Computed values

Sc$_{3}$As$_{2}$Se (Immm, orthorhombic); r2SCAN+SOC; volume of the conventional unit cell (12 atoms) 245.5 Å³
Cu$_{2}$Co$_{9}$O$_{11}$ (P$\bar{1}$, triclinic); r²SCAN; cell volume 210.8 Å³; number of formula units Z 1; volume per atom 9.580 Å³
Si6C5Ge (Cm); PET-OMAD-S (machine-learned potential); cell volume V (Z = 2) 280.8 Å³
Ge (P42/mnm); GFN1-xTB (tight binding); unit-cell volume 326.0 Å³; number of atoms in the cell 12
BaSbAs (Cmmm, orthorhombic); r2SCAN+rVV10; volume of the unit cell 380.9 Å³; number of atoms in the cell 12
InGaN$_{2}$ (P$\bar{4}$m2, tetragonal); MACE-MPA-0 (machine-learned potential); unit-cell volume 54.99 Å³; number of formula units Z 1; volume per atom 13.75 Å³
CaMg$_{2}$Cu$_{3}$ (P4/mmm, tetragonal); PET-OMat-S (machine-learned potential); volume of the unit cell 106.4 Å³; number of formula units Z 1; volume per atom 17.73 Å³
SbIn$_{3}$O$_{6}$ (R3, rhombohedral); SevenNet-0 (machine-learned potential); volume of the conventional unit cell (hexagonal axes) 411.3 Å³; number of formula units Z 3
Zr$_{2}$AgZn (P4/mmm, tetragonal); r²SCAN; unit cell volume 76.24 Å³; number of atoms in the cell 4; volume per atom 19.06 Å³
zinc-blende ZnSe (F-43m); Stillinger-Weber (force field); unit cell volume (8 atoms) 182.2 Å³
Zr$_{8}$MoTc (P4/m, tetragonal); r²SCAN; cell volume V (10 atoms) 213.2 Å³
Mg$_{3}$AgCu$_{2}$ (P4/mmm, tetragonal); PET-OMAD-S (machine-learned potential); unit-cell volume (6 atoms) 95.58 Å³; volume per atom 15.93 Å³